Computed values

## CaCO3 (space group P21/c)
r2SCAN results
net moment: 0.00 μB/formula unit

## hexagonal LiKSO4
r2SCAN results
net moment: 0.00 μB/formula unit

## TcCdAg23Sb7O32 (space group C2)
r2SCANh results
remark: the magnetic order is undecided
net moment: 3.00 μB/formula unit

## Rh2FeSc (space group Fm-3m)
r2SCAN results
net moment: 4.58 μB/formula unit

## MoCr3O8 (space group Cmmm)
r2SCAN+U results
remark: the magnetic order is undecided
net moment: 8.00 μB/formula unit

## AlMn3V4 (space group Im-3m)
r2SCAN results
net moment: 0.9 μB/formula unit

## GaFeMn2 (space group F-43m)
HSE06 results
remark: doubtful; another spin order may be lower
net moment: 1.15 μB/formula unit

## CrCoLa2O6 (space group R-3)
r2SCAN results
net moment: 3.0 μB/formula unit

## NbTaO2 (space group R-3m)
r2SCAN results
net moment: 0.00 μB/formula unit

## SnLi2 (space group I4/mmm)
r2SCAN results
net moment: 0.00 μB/formula unit

## PtNi (space group R-3m)
optB86b-vdW results
net moment: 0.96 μB/formula unit

## δ′-SrSiO3
r2SCAN results
net moment: 0.00 μB/formula unit

## TaCrN2 (space group P4/mmm)
optB88-vdW results
remark: another spin order may be lower
net moment: 2.39 μB/formula unit

## ScLa3Se6 (space group R-3c)
r2SCAN+rVV10 results
net moment: 0.00 μB/formula unit

## B2 InPd
r2SCAN results
net moment: 0.00 μB/formula unit

## Pt9FeTi2 (space group P4/mmm)
r2SCAN results
net moment: 0.00 μB/formula unit